According to DFT-LDA, 1T-HfS2 (P-3m1) has a unit cell volume of 62.16 Å³ and a number of atoms in the cell of 3. According to HISS, TiNbAs (P4/nmm) has a unit cell volume of 96.26 Å³, a number of atoms in the cell of 6 and a volume per atom of 16.04 Å³. At the SG4 level, zinc telluride shows a unit cell volume (8 atoms) of 222.9 Å³ and a volume per atom of 27.86 Å³. At the SevenNet-l3i5 (machine-learned potential) level, Mg2Pd3Sb (C2/m) shows a unit cell volume of 204.8 Å³ and a number of atoms in the cell of 12. According to DFT (PBEsol), nickel subsulphide (R32) has a unit cell volume (hexagonal axes) of 192.4 Å³ and a number of formula units Z of 3. At the DFT (PBEsol) level, CuPt-ordered GaAlAs₂ shows a unit cell volume (hexagonal axes) of 273.2 Å³ and a number of atoms in the cell of 12. According to r2SCAN meta-GGA, NbIr₈ (I4/mmm) has a unit cell volume (Z = 2) of 261.2 Å³. At the SCAN+rVV10 level, CsRbH2BrCl3 (C2) shows a unit cell volume of 456.2 Å³ and a number of atoms in the cell of 16. At the HSE06 hybrid DFT level, spinel MgGa2O4 (Fd-3m) shows a unit cell volume of 579.4 Å³ and a number of atoms in the cell of 56. At the r2SCAN meta-GGA level, ZnSnPBi (Pmm2) shows a unit cell volume of 112.6 Å³, a number of formula units Z of 1 and a volume per atom of 28.16 Å³. According to PBE+D3(BJ)-ATM, niobium monoarsenide (I4₁md) has a unit cell volume of 137.6 Å³ and a number of atoms in the cell of 8. At the PET-OMAD-S (machine-learned potential) level, CaWO4 (I41/a) shows a unit cell volume of 307.3 Å³ and a number of formula units Z of 4. At the PET-MAD-S 1.6 (machine-learned potential) level, K₂ZnZrO₄ (F4̄3m) shows a unit cell volume (32 atoms) of 696.5 Å³ and a volume per atom of 21.77 Å³. At the r2SCAN meta-GGA level, ScIn₂BN₄ (R3m) shows a unit cell volume (hexagonal axes) of 313.6 Å³, a number of formula units Z of 3 and a volume per atom of 13.07 Å³. At the r²SCAN+rVV10 level, CZSiS (Pc) shows a unit cell volume (Z = 2) of 283.7 Å³. According to PET-OMat-S+D3(BJ) (machine-learned potential), Sr₂AlIn₃S₈ (Pm) has a unit cell volume of 347.1 Å³, a number of formula units Z of 1 and a volume per atom of 24.80 Å³. At the vdW-DF-cx level, CuTlF4 (R-3m) shows a unit cell volume (hexagonal axes) of 238.3 Å³ and a number of formula units Z of 3. At the r²SCAN+U level, orthorhombic lutetium manganite shows a unit cell volume (Z = 4) of 220.2 Å³ and a volume per atom of 11.01 Å³. At the rev-vdW-DF2 level, 2H-WTe2 (P63/mmc) shows a unit cell volume of 154.1 Å³, a number of atoms in the cell of 6 and a volume per atom of 25.68 Å³. At the r²SCAN+rVV10 level, HfZrC2 (P4/mmm) shows a unit cell volume (4 atoms) of 50.84 Å³. At the r2SCAN meta-GGA level, NpPd₂Ge₂ (I4/mmm) shows a unit cell volume of 186.7 Å³ and a number of atoms in the cell of 10. At the PET-OMat-S (machine-learned potential) level, simple cubic elemental tin shows a unit cell volume of 29.43 Å³, a number of atoms in the cell of 1 and a volume per atom of 29.43 Å³. At the SevenNet-0 (machine-learned potential) level, RuIr₂Cu₂Al₄ (I4̄m2) shows a unit cell volume (18 atoms) of 290.2 Å³. According to r2SCAN meta-GGA, Nb₄C₂SbAs (P6̄m2) has a unit cell volume of 121.2 Å³ and a number of formula units Z of 1. According to rev-vdW-DF2, SnHgSeTe (R3m) has a unit cell volume (hexagonal axes, 12 atoms) of 331.1 Å³ and a volume per atom of 27.59 Å³. At the r2SCAN meta-GGA level, TiRh4Al (I4/mmm) shows a unit cell volume of 330.2 Å³ and a number of formula units Z of 4. According to DFT (PBEsol), LuCuO₂ (P6₃/mmc) has a unit cell volume (8 atoms) of 115.1 Å³. At the r2SCAN meta-GGA level, Li2Cd2O3 (R-3m) shows a unit cell volume (hexagonal axes, 21 atoms) of 229.9 Å³ and a volume per atom of 10.95 Å³. At the r2SCAN meta-GGA level, TaMnSi₄ (P4/mmm) shows a unit cell volume of 79.02 Å³, a number of atoms in the cell of 6 and a volume per atom of 13.17 Å³. At the HSE06 hybrid DFT level, ZnSn₂O₅ (Cmcm) shows a unit cell volume (32 atoms) of 417.0 Å³ and a volume per atom of 13.03 Å³. At the r²SCAN+U level, orthorhombic perovskite CaCoO₃ (Pnma) shows a unit cell volume of 215.6 Å³, a number of atoms in the cell of 20 and a volume per atom of 10.78 Å³. According to r²SCAN+U, GaCrTeO6 (P42nm) has a unit cell volume of 187.4 Å³ and a number of atoms in the cell of 18.